Computed values

Within GGA-PBE, UScCoIr5 [P4/mmm] is found to have a net magnetic moment of 0.00 μB per formula unit.

LaPtGa2 [Cmcm] was studied in r²SCAN, where its total spin moment equals 0.00 μB/formula unit.